Simulation summary

Calculations on GaSn3 in Cmcm with r2SCAN meta-GGA yield an energy above the ground-state hull of 203 meV atom⁻¹, a cohesive energy per atom of 2.95 eV/atom, a total density of states (TDOS) at EF of 0.41 per eV per atom, a γ_bare of 3.88 mJ/(mol K²), a density of 6.67 g/cm^3 and a formation energy with SOC of 0.207 eV/atom.

With r2SCAN meta-GGA, we obtain for Zr6C2ON3 in C2/m an energy above the ground-state hull of 11 meV atom⁻¹, a cohesive energy per atom of 7.37 eV/atom, a total density of states (TDOS) at EF of 0.23 per eV per atom, a γ_bare of 6.6 mJ/(mol K²) and a density of 7.00 g/cm^3.

With r2SCAN meta-GGA, we obtain for Rh₄NiLa₂Sb₃ in #115 an energy above the ground-state hull of 12 meV atom⁻¹, a cohesive energy per atom of 5.00 eV/atom, a total density of states (TDOS) at EF of 0.66 per eV per atom, a γ_bare of 15.5 mJ/(mol K²), a density of 8.97 g/cm^3 and a formation energy with SOC of -0.807 eV/atom.

With r2SCAN meta-GGA, we obtain for PuRh₃O₆ in #65 an energy above the ground-state hull of 72 meV atom⁻¹, a cohesive energy per atom of 5.26 eV/atom, a total density of states (TDOS) at EF of 0.38 per eV per atom, a γ_bare of 9.0 mJ/(mol K²), a density of 9.10 g/cm^3 and a formation energy with SOC of -1.607 eV/atom.

Calculations on Mn₁₂O₇F₁₇ in #1 with r2SCAN+U yield an energy above the ground-state hull of 54 meV atom⁻¹, a total density of states (TDOS) at EF of 0.14 per eV per atom, a γ_bare of 12.2 mJ/(mol K²) and a density of 4.32 g/cm^3.

With r2SCAN meta-GGA, we obtain for CuTi₄C₂S in #187 an energy above the ground-state hull of 91 meV atom⁻¹, a cohesive energy per atom of 6.03 eV/atom, a total density of states (TDOS) at EF of 0.46 per eV per atom, a γ_bare of 8.64 mJ/(mol K²) and a density of 5.08 g/cm^3.

Calculations on GaTi₃C in #127 with r2SCAN meta-GGA yield an energy above the ground-state hull of 47 meV atom⁻¹, a cohesive energy per atom of 5.61 eV/atom, a total density of states (TDOS) at EF of 0.54 per eV per atom, a γ_bare of 6.35 mJ/(mol K²) and a density of 5.26 g/cm^3.

Calculations on Y3Pt2Ag in Cmmm with r2SCAN meta-GGA yield an energy above the ground-state hull of 48 meV atom⁻¹, a cohesive energy per atom of 5.40 eV/atom, a total density of states (TDOS) at EF of 0.60 per eV per atom, a γ_bare of 8.52 mJ/(mol K²), a density of 9.68 g/cm^3 and a formation energy with SOC of -0.951 eV/atom.

Calculations on InPd₄La₂As₃ in #115 with r2SCAN meta-GGA yield an energy above the ground-state hull of 77 meV atom⁻¹, a cohesive energy per atom of 4.50 eV/atom, a total density of states (TDOS) at EF of 0.37 per eV per atom, a γ_bare of 8.8 mJ/(mol K²) and a density of 8.55 g/cm^3.

With r2SCAN meta-GGA, we obtain for TlMgGd₂ in #225 an energy above the ground-state hull of 11 meV atom⁻¹, a cohesive energy per atom of 3.28 eV/atom, a total density of states (TDOS) at EF of 0.17 per eV per atom, a γ_bare of 1.60 mJ/(mol K²), a density of 8.20 g/cm^3 and a formation energy with SOC of -0.344 eV/atom.

Calculations on Mn₂₁Mo₂C₆ in #225 with r2SCAN meta-GGA yield an energy above the ground-state hull of 100 meV atom⁻¹, a cohesive energy per atom of 4.28 eV/atom, a total density of states (TDOS) at EF of 0.42 per eV per atom, a γ_bare of 28.7 mJ/(mol K²) and a density of 7.70 g/cm^3.

With r2SCAN meta-GGA, we obtain for WAlGe in P3212 an energy above the ground-state hull of 20 meV atom⁻¹, a cohesive energy per atom of 5.22 eV/atom, a total density of states (TDOS) at EF of 0.58 per eV per atom, a γ_bare of 4.14 mJ/(mol K²), a density of 10.53 g/cm^3 and a formation energy with SOC of -0.060 eV/atom.

With r2SCAN meta-GGA, we obtain for Cu₅BaSi₂ in #71 an energy above the ground-state hull of 89 meV atom⁻¹, a cohesive energy per atom of 3.99 eV/atom, a total density of states (TDOS) at EF of 0.29 per eV per atom, a γ_bare of 5.52 mJ/(mol K²) and a density of 6.13 g/cm^3.

Calculations on NbTa₂Ti₆ in #72 with r2SCAN meta-GGA yield an energy above the ground-state hull of 86 meV atom⁻¹, a cohesive energy per atom of 5.52 eV/atom, a total density of states (TDOS) at EF of 0.96 per eV per atom, a γ_bare of 20.43 mJ/(mol K²), a density of 7.72 g/cm^3 and a formation energy with SOC of 0.084 eV/atom.

Calculations on Fe2RuIr9 in P4/mmm with r2SCAN meta-GGA yield an energy above the ground-state hull of 7 meV atom⁻¹, a cohesive energy per atom of 6.73 eV/atom, a total density of states (TDOS) at EF of 0.77 per eV per atom, a γ_bare of 21.7 mJ/(mol K²), a density of 19.37 g/cm^3 and a formation energy with SOC of -0.087 eV/atom.

With r2SCAN meta-GGA, we obtain for ZnAgZr in #194 an energy above the ground-state hull of 41 meV atom⁻¹, a cohesive energy per atom of 3.53 eV/atom, a total density of states (TDOS) at EF of 0.46 per eV per atom, a γ_bare of 3.27 mJ/(mol K²) and a density of 8.31 g/cm^3.

Calculations on Rb2ScNp3O12 in R-3m with r2SCAN meta-GGA yield an energy above the ground-state hull of 53 meV atom⁻¹, a cohesive energy per atom of 5.84 eV/atom, a total density of states (TDOS) at EF of 0.58 per eV per atom, a γ_bare of 24.5 mJ/(mol K²), a density of 5.81 g/cm^3 and a formation energy with SOC of -2.969 eV/atom.

With r2SCAN meta-GGA, we obtain for Fe₈Mn₃Si₅ in #221 an energy above the ground-state hull of 86 meV atom⁻¹, a cohesive energy per atom of 4.61 eV/atom, a total density of states (TDOS) at EF of 0.36 per eV per atom, a γ_bare of 13.8 mJ/(mol K²) and a density of 7.35 g/cm^3.

With r2SCAN meta-GGA, we obtain for Ga₉Ru₃La₂ in #63 an energy above the ground-state hull of 26 meV atom⁻¹, a cohesive energy per atom of 4.30 eV/atom, a total density of states (TDOS) at EF of 0.49 per eV per atom, a γ_bare of 16.2 mJ/(mol K²) and a density of 8.16 g/cm^3.

Calculations on PdNi₅S₈ in #216 with r2SCAN meta-GGA yield an energy above the ground-state hull of 32 meV atom⁻¹, a cohesive energy per atom of 4.09 eV/atom, a total density of states (TDOS) at EF of 0.41 per eV per atom, a γ_bare of 13.6 mJ/(mol K²) and a density of 5.03 g/cm^3.

Calculations on AgPdY in #107 with r2SCAN meta-GGA yield an energy above the ground-state hull of 56 meV atom⁻¹, a cohesive energy per atom of 4.28 eV/atom, a total density of states (TDOS) at EF of 0.51 per eV per atom, a γ_bare of 3.63 mJ/(mol K²) and a density of 8.33 g/cm^3.

Calculations on RhAc₂Br in #166 with r2SCAN+rVV10 yield an energy above the ground-state hull of 0.0 meV atom⁻¹, a cohesive energy per atom of 5.04 eV/atom, a total density of states (TDOS) at EF of 0.20 per eV per atom, a γ_bare of 1.84 mJ/(mol K²), a density of 8.07 g/cm^3 and a formation energy with SOC of -1.284 eV/atom.

With r2SCAN+rVV10, we obtain for Ga₂GdCeI₂ in #156 an energy above the ground-state hull of 1 meV atom⁻¹, a cohesive energy per atom of 4.14 eV/atom, a total density of states (TDOS) at EF of 0.07 per eV per atom, a γ_bare of 1.02 mJ/(mol K²) and a density of 6.32 g/cm^3.

Calculations on Li2PaCoH8 in P2/m with r2SCAN meta-GGA yield an energy above the ground-state hull of 64 meV atom⁻¹, a cohesive energy per atom of 3.06 eV/atom, a total density of states (TDOS) at EF of 0.18 per eV per atom, a γ_bare of 5.2 mJ/(mol K²), a density of 5.41 g/cm^3 and a formation energy with SOC of -0.316 eV/atom.

With r2SCAN meta-GGA, we obtain for Co₅Mg₂Ge₄ in #69 an energy above the ground-state hull of 145 meV atom⁻¹, a cohesive energy per atom of 3.88 eV/atom, a total density of states (TDOS) at EF of 0.44 per eV per atom, a γ_bare of 11.4 mJ/(mol K²) and a density of 6.49 g/cm^3.

Calculations on In₃AgLa₂ in #156 with r2SCAN meta-GGA yield an energy above the ground-state hull of 0.0 meV atom⁻¹, a cohesive energy per atom of 3.62 eV/atom, a total density of states (TDOS) at EF of 0.12 per eV per atom, a γ_bare of 1.74 mJ/(mol K²) and a density of 7.25 g/cm^3.

With r2SCAN meta-GGA, we obtain for In₆La₅Sr in #71 an energy above the ground-state hull of 27 meV atom⁻¹, a cohesive energy per atom of 3.60 eV/atom, a total density of states (TDOS) at EF of 0.59 per eV per atom, a γ_bare of 16.8 mJ/(mol K²) and a density of 6.49 g/cm^3.

With r2SCAN meta-GGA, we obtain for Sr2Au15Sn2 in R-3m an energy above the ground-state hull of 25 meV atom⁻¹, a cohesive energy per atom of 3.54 eV/atom, a total density of states (TDOS) at EF of 0.29 per eV per atom, a γ_bare of 13.1 mJ/(mol K²), a density of 14.29 g/cm^3 and a formation energy with SOC of -0.309 eV/atom.

With r2SCAN meta-GGA, we obtain for PdRu₃Hf₄ in #47 an energy above the ground-state hull of 57 meV atom⁻¹, a cohesive energy per atom of 6.82 eV/atom, a total density of states (TDOS) at EF of 0.63 per eV per atom, a γ_bare of 11.92 mJ/(mol K²), a density of 13.6 g/cm^3 and a formation energy with SOC of -0.770 eV/atom.

Calculations on CaCu3Al2 in Cmcm with r2SCAN meta-GGA yield an energy above the ground-state hull of 37 meV atom⁻¹, a cohesive energy per atom of 3.77 eV/atom, a total density of states (TDOS) at EF of 0.36 per eV per atom, a γ_bare of 5.04 mJ/(mol K²) and a density of 4.64 g/cm^3.

Calculations on Y2RuIrZn in Imm2 with r2SCAN meta-GGA yield an energy above the ground-state hull of 4 meV atom⁻¹, a cohesive energy per atom of 5.23 eV/atom, a total density of states (TDOS) at EF of 0.59 per eV per atom, a γ_bare of 6.95 mJ/(mol K²), a density of 8.95 g/cm^3 and a formation energy with SOC of -0.600 eV/atom.

With r2SCAN meta-GGA, we obtain for Sn₆LaSr in #123 an energy above the ground-state hull of 39 meV atom⁻¹, a cohesive energy per atom of 3.63 eV/atom, a total density of states (TDOS) at EF of 0.49 per eV per atom, a γ_bare of 9.20 mJ/(mol K²), a density of 6.96 g/cm^3 and a formation energy with SOC of -0.468 eV/atom.